Simulation summary

At the r²SCAN level, MgScHf2N4 in Imma shows an E_hull of 13 meV atom⁻¹, a crystal binding energy relative to isolated atoms of 6.59 eV atom⁻¹, a density of states at the Fermi energy of 0.14 per eV per atom, a bare Sommerfeld coefficient of 2.72 mJ/(mol K²), a density ρ of 8.84 g/cm^3 and a heat of formation with spin-orbit effects included of -1.883 eV atom⁻¹.
According to r²SCAN, VNi12Ge3 in P4/mmm has an E_hull of 1 meV atom⁻¹, a crystal binding energy relative to isolated atoms of 4.75 eV atom⁻¹, a density of states at the Fermi energy of 0.29 per eV per atom, a bare Sommerfeld coefficient of 10.9 mJ/(mol K²) and a density ρ of 9.20 g/cm^3.